Computed values

Formula  Symmetry  System  Theory  Remark  Result
pseudowollastonite (monocalcium silicate)  C2/c, No. 15  P dopant on a Si site (PSi), crystallographic site 8f, atomic coordinates (0.21, 0.46, 0.12)  DD-RSH-CAM  -  (+/−) CTL above the VBM 6.78 eV; (+/−) CTL below the CBM 2.15 eV
HgZnS2  Cm  N on S's site, site 2a at 0.93 0 0.32  hybrid DFT (HSE06)  -  (3+/2+) CTL above the VBM 0.17 eV; (3+/2+) CTL below the CBM 1.35 eV
ZnSiAsP  Cc, No. 9  Nb dopant on a Si site (NbSi)  hybrid DFT (HSE06)  -  (+/0) CTL above the VBM 0.46 eV; (+/0) CTL below the CBM 1.35 eV; (0/−) CTL above the VBM 1.30 eV; (0/−) CTL below the CBM 0.51 eV
AgZn2InS4  I-42m  Zn on In's site  r²SCAN with HSE06 band edges  further charges may be stable  (+/−) CTL above the VBM 0.16 eV; (+/−) CTL below the CBM 2.02 eV
hexagonal lanthanum(III) oxide  -  F–O defect pair (F_O–O_i)  DFT (r2SCAN)  F_O–O_i(-1) has rearranged away from the named sites; the host may rearrange around F_O–O_i(-3)  (−/3−) CTL above the VBM 4.38 eV
α-lithium aluminum hexafluoride  -  Mg dopant on an Al site (MgAl)  r²SCAN with HSE06 band edges  further charges may be stable  (0/−) CTL above the VBM 3.32 eV; (0/−) CTL below the CBM 7.38 eV
chalcopyrite ZnSiSb2  -  antisite Si on the Zn sublattice (SiZn)  r²SCAN+rVV10 with HSE06 band edges  further charges may be stable  (2+/0) CTL above the VBM 0.63 eV; (2+/0) CTL below the CBM 0.55 eV
Y2Ba3O6  I4/mmm, No. 139  Cl dopant on an O site (ClO), 4e site (0, 0, 0.3)  hybrid DFT (HSE06)  further charges may be stable  (+/0) CTL above the VBM 3.33 eV; (+/0) CTL below the CBM 0.65 eV